Simulation summary

## monoclinic SnAsN in P2₁/c, No. 14
r2SCAN+rVV10 results
zz component of the N electric-field-gradient tensor in its principal axis system: -11.3 ×10²¹ V/m²
asymmetry parameter of the electric field gradient at N: 0.01
N quadrupolar coupling magnitude: 5.60 MHz
highest NQR transition frequency for N: 4.21 MHz

## trigonal CdMnS₂ in P3m1, No. 156
r2SCAN results
zz component of the Cd electric-field-gradient tensor in its principal axis system: -0.132 ×10²¹ V/m²
asymmetry parameter of the electric field gradient at Cd: 0.42
zz component of the Mn electric-field-gradient tensor in its principal axis system: -0.38 ×10²¹ V/m²
asymmetry parameter of the electric field gradient at Mn: 0.32
Mn quadrupolar coupling magnitude: 3.00 MHz
highest NQR transition frequency for Mn: 0.884 MHz

## orthorhombic V₂Al₅Ge₅ in Cmcm, No. 63
r2SCAN results
zz component of the V electric-field-gradient tensor in its principal axis system: -3.92 ×10²¹ V/m²
asymmetry parameter of the electric field gradient at V: 0.52
V quadrupolar coupling magnitude: 4.92 MHz
highest NQR transition frequency for V: 1.02 MHz

## tetragonal ErPaN₂Se in I4mm, No. 107
r2SCAN results
zz component of the Se electric-field-gradient tensor in its principal axis system: -3.60 ×10²¹ V/m²
asymmetry parameter of the electric field gradient at Se: 0.00

## monoclinic Ba₂CuSn₂F₁₄ in C2/c, No. 15
r2SCAN+U results
zz component of the Ba electric-field-gradient tensor in its principal axis system: -7.24 ×10²¹ V/m²
asymmetry parameter of the electric field gradient at Ba: 0.80
Ba quadrupolar coupling magnitude: 41.3 MHz
highest NQR transition frequency for Ba: 22.8 MHz
zz component of the Cu electric-field-gradient tensor in its principal axis system: 15.1 ×10²¹ V/m²
asymmetry parameter of the electric field gradient at Cu: 0.97

## orthorhombic ScPTe in Pmm2, No. 25
r2SCAN+rVV10 results
zz component of the Sc electric-field-gradient tensor in its principal axis system: 2.01 ×10²¹ V/m²
asymmetry parameter of the electric field gradient at Sc: 0.14
Sc quadrupolar coupling magnitude: 10.7 MHz
highest NQR transition frequency for Sc: 2.29 MHz
zz component of the Te electric-field-gradient tensor in its principal axis system: -9.61 ×10²¹ V/m²
asymmetry parameter of the electric field gradient at Te: 0.93

## hexagonal BaLa₂Si₆ in P6/mmm, No. 191
r2SCAN results
zz component of the Ba electric-field-gradient tensor in its principal axis system: 2.93 ×10²¹ V/m²
asymmetry parameter of the electric field gradient at Ba: 0.00
Ba quadrupolar coupling magnitude: 16.7 MHz
highest NQR transition frequency for Ba: 8.35 MHz
zz component of the La electric-field-gradient tensor in its principal axis system: -1.65 ×10²¹ V/m²
asymmetry parameter of the electric field gradient at La: 0.00

## tetragonal terbium thiophosphate in I4₁/acd, No. 142
r2SCAN results
zz component of the P electric-field-gradient tensor in its principal axis system: 0.43 ×10²¹ V/m²
asymmetry parameter of the electric field gradient at P: 0.71

## tetragonal Mg₂SiS₄ in I4̄2m, No. 121
r2SCAN results
zz component of the Mg electric-field-gradient tensor in its principal axis system: 0.80 ×10²¹ V/m²
asymmetry parameter of the electric field gradient at Mg: 0.00
Mg quadrupolar coupling magnitude: 3.86 MHz
highest NQR transition frequency for Mg: 1.16 MHz
zz component of the Si electric-field-gradient tensor in its principal axis system: 0.74 ×10²¹ V/m²
asymmetry parameter of the electric field gradient at Si: 0.00

## tetragonal V₂CoAl in I4/mmm, No. 139
r2SCAN results
zz component of the Co electric-field-gradient tensor in its principal axis system: 1.45 ×10²¹ V/m²
asymmetry parameter of the electric field gradient at Co: 0.00
Co quadrupolar coupling magnitude: 14.7 MHz
highest NQR transition frequency for Co: 3.15 MHz
zz component of the Al electric-field-gradient tensor in its principal axis system: 0.36 ×10²¹ V/m²
asymmetry parameter of the electric field gradient at Al: 0.00

## Hf6NiSi2 in P-62m
r2SCAN results
zz component of the Ni electric-field-gradient tensor in its principal axis system: 9.44 ×10²¹ V/m²
asymmetry parameter of the electric field gradient at Ni: 0.00
Ni quadrupolar coupling magnitude: 37.0 MHz
highest NQR transition frequency for Ni: 18.5 MHz
zz component of the Si electric-field-gradient tensor in its principal axis system: 2.23 ×10²¹ V/m²
asymmetry parameter of the electric field gradient at Si: 0.00

## hexagonal Zr₂Fe₃Co in P6₃/mmc, No. 194
r2SCAN results
zz component of the Zr electric-field-gradient tensor in its principal axis system: -1.41 ×10²¹ V/m²
asymmetry parameter of the electric field gradient at Zr: 0.00
Zr quadrupolar coupling magnitude: 6.00 MHz
highest NQR transition frequency for Zr: 1.80 MHz
zz component of the Fe electric-field-gradient tensor in its principal axis system: -3.86 ×10²¹ V/m²
asymmetry parameter of the electric field gradient at Fe: 0.19

## orthorhombic NbVSi in Pnma, No. 62
r2SCAN results
zz component of the Nb electric-field-gradient tensor in its principal axis system: 1.91 ×10²¹ V/m²
asymmetry parameter of the electric field gradient at Nb: 0.19
Nb quadrupolar coupling magnitude: 14.8 MHz
highest NQR transition frequency for Nb: 2.46 MHz
zz component of the V electric-field-gradient tensor in its principal axis system: -2.86 ×10²¹ V/m²
asymmetry parameter of the electric field gradient at V: 0.13

## orthorhombic FeCo₁₄Ir in Amm2, No. 38
r2SCAN results
zz component of the Fe electric-field-gradient tensor in its principal axis system: -2.59 ×10²¹ V/m²
asymmetry parameter of the electric field gradient at Fe: 0.56

## tetragonal MgCo₂Ga₂ in P4/mbm, No. 127
r2SCAN results
zz component of the Mg electric-field-gradient tensor in its principal axis system: 2.51 ×10²¹ V/m²
asymmetry parameter of the electric field gradient at Mg: 0.00
Mg quadrupolar coupling magnitude: 12.1 MHz
highest NQR transition frequency for Mg: 3.63 MHz
zz component of the Co electric-field-gradient tensor in its principal axis system: -4.60 ×10²¹ V/m²
asymmetry parameter of the electric field gradient at Co: 0.37

## monoclinic Ba₂InV₃O₁₁ in P2₁/c, No. 14
r2SCAN results
zz component of the In electric-field-gradient tensor in its principal axis system: -15.3 ×10²¹ V/m²
asymmetry parameter of the electric field gradient at In: 0.80
In quadrupolar coupling magnitude: 286 MHz
highest NQR transition frequency for In: 45.0 MHz

## orthorhombic Y₇CuS₅ in Cmcm, No. 63
r2SCAN results
zz component of the Cu electric-field-gradient tensor in its principal axis system: -3.52 ×10²¹ V/m²
asymmetry parameter of the electric field gradient at Cu: 0.19
Cu quadrupolar coupling magnitude: 18.7 MHz
highest NQR transition frequency for Cu: 9.43 MHz

## Ga2HfBr4Cl2 in C2/m
r2SCAN+rVV10 results
zz component of the Cl electric-field-gradient tensor in its principal axis system: 6.97 ×10²¹ V/m²
asymmetry parameter of the electric field gradient at Cl: 0.24
Cl quadrupolar coupling magnitude: 13.8 MHz
highest NQR transition frequency for Cl: 6.95 MHz

## tetragonal AcAu₃Si in I4mm, No. 107
r2SCAN results
zz component of the Ac electric-field-gradient tensor in its principal axis system: -0.95 ×10²¹ V/m²
asymmetry parameter of the electric field gradient at Ac: 0.00
asymmetry parameter of the electric field gradient at Si: 0.00

## monoclinic MgAgGa₄ in P2/m, No. 10
r2SCAN results
zz component of the Mg electric-field-gradient tensor in its principal axis system: 0.41 ×10²¹ V/m²
asymmetry parameter of the electric field gradient at Mg: 0.09
Mg quadrupolar coupling magnitude: 1.96 MHz
highest NQR transition frequency for Mg: 0.586 MHz
zz component of the Ag electric-field-gradient tensor in its principal axis system: -2.01 ×10²¹ V/m²
asymmetry parameter of the electric field gradient at Ag: 0.15

## BaAu3Zn2 in Cmcm
r2SCAN results
zz component of the Ba electric-field-gradient tensor in its principal axis system: 6.82 ×10²¹ V/m²
asymmetry parameter of the electric field gradient at Ba: 0.37
Ba quadrupolar coupling magnitude: 38.9 MHz
highest NQR transition frequency for Ba: 19.9 MHz
zz component of the Zn electric-field-gradient tensor in its principal axis system: -2.03 ×10²¹ V/m²
asymmetry parameter of the electric field gradient at Zn: 0.14

## tetragonal Ba₂YMoO₆ in I4/mmm, No. 139
r2SCAN+U results
zz component of the Mo electric-field-gradient tensor in its principal axis system: 6.53 ×10²¹ V/m²
asymmetry parameter of the electric field gradient at Mo: 0.00
Mo quadrupolar coupling magnitude: 3.48 MHz
highest NQR transition frequency for Mo: 1.04 MHz

## monoclinic PbMnI₄ in C2/m, No. 12
r2SCAN+U+rVV10 results
zz component of the Pb electric-field-gradient tensor in its principal axis system: -4.02 ×10²¹ V/m²
asymmetry parameter of the electric field gradient at Pb: 0.99
zz component of the Mn electric-field-gradient tensor in its principal axis system: -0.86 ×10²¹ V/m²
asymmetry parameter of the electric field gradient at Mn: 0.70
Mn quadrupolar coupling magnitude: 6.84 MHz
highest NQR transition frequency for Mn: 1.90 MHz

## tetragonal ZrFePt₆ in P4/mmm, No. 123
r2SCAN results
zz component of the Zr electric-field-gradient tensor in its principal axis system: -0.23 ×10²¹ V/m²
asymmetry parameter of the electric field gradient at Zr: 0.30
Zr quadrupolar coupling magnitude: 0.981 MHz
highest NQR transition frequency for Zr: 0.289 MHz
zz component of the Fe electric-field-gradient tensor in its principal axis system: -1.36 ×10²¹ V/m²

## Ta2NbAu2 in I4/mmm
r2SCAN results
zz component of the Ta electric-field-gradient tensor in its principal axis system: 5.16 ×10²¹ V/m²
asymmetry parameter of the electric field gradient at Ta: 0.00
Ta quadrupolar coupling magnitude: 395 MHz
highest NQR transition frequency for Ta: 84.7 MHz
zz component of the Nb electric-field-gradient tensor in its principal axis system: 7.01 ×10²¹ V/m²
asymmetry parameter of the electric field gradient at Nb: 0.00

## rhombohedral CrTi₃Te₈ in R3̄m, No. 166
r2SCAN+rVV10 results
zz component of the Cr electric-field-gradient tensor in its principal axis system: -2.39 ×10²¹ V/m²
asymmetry parameter of the electric field gradient at Cr: 0.01
Cr quadrupolar coupling magnitude: 8.67 MHz
highest NQR transition frequency for Cr: 4.33 MHz
zz component of the Ti electric-field-gradient tensor in its principal axis system: -2.80 ×10²¹ V/m²
asymmetry parameter of the electric field gradient at Ti: 0.05

## tetragonal Ti₂Ge in P4/nmm, No. 129
r2SCAN results
zz component of the Ge electric-field-gradient tensor in its principal axis system: -3.07 ×10²¹ V/m²
asymmetry parameter of the electric field gradient at Ge: 0.34
Ge quadrupolar coupling magnitude: 14.6 MHz
highest NQR transition frequency for Ge: 2.41 MHz

## tetragonal Rb₂HgGeO₄ in I4̄, No. 82
r2SCAN results
zz component of the Ge electric-field-gradient tensor in its principal axis system: 2.43 ×10²¹ V/m²
asymmetry parameter of the electric field gradient at Ge: 0.00
Ge quadrupolar coupling magnitude: 11.5 MHz
highest NQR transition frequency for Ge: 1.92 MHz
zz component of the O electric-field-gradient tensor in its principal axis system: 9.86 ×10²¹ V/m²
asymmetry parameter of the electric field gradient at O: 0.41

## NiRhIr6 in P4/mmm
r2SCAN results
zz component of the Ni electric-field-gradient tensor in its principal axis system: -0.64 ×10²¹ V/m²
asymmetry parameter of the electric field gradient at Ni: 0.00
Ni quadrupolar coupling magnitude: 2.51 MHz
highest NQR transition frequency for Ni: 1.26 MHz
zz component of the Rh electric-field-gradient tensor in its principal axis system: 0.64 ×10²¹ V/m²
asymmetry parameter of the electric field gradient at Rh: 0.00

## TiP2O7 in C2/c
r2SCAN results
zz component of the Ti electric-field-gradient tensor in its principal axis system: 1.61 ×10²¹ V/m²
asymmetry parameter of the electric field gradient at Ti: 0.92
Ti quadrupolar coupling magnitude: 9.63 MHz
highest NQR transition frequency for Ti: 1.88 MHz
zz component of the P electric-field-gradient tensor in its principal axis system: 4.47 ×10²¹ V/m²
asymmetry parameter of the electric field gradient at P: 0.09

## Tl3CdBr6 in P21/c
r2SCAN+rVV10 results
zz component of the Cd electric-field-gradient tensor in its principal axis system: 1.45 ×10²¹ V/m²
asymmetry parameter of the electric field gradient at Cd: 0.56

## hexagonal YPt₂Cu₃ in P6/mmm, No. 191
r2SCAN results
zz component of the Y electric-field-gradient tensor in its principal axis system: 15.0 ×10²¹ V/m²
asymmetry parameter of the electric field gradient at Y: 0.00
zz component of the Cu electric-field-gradient tensor in its principal axis system: 5.19 ×10²¹ V/m²
asymmetry parameter of the electric field gradient at Cu: 0.35
Cu quadrupolar coupling magnitude: 27.6 MHz
highest NQR transition frequency for Cu: 14.1 MHz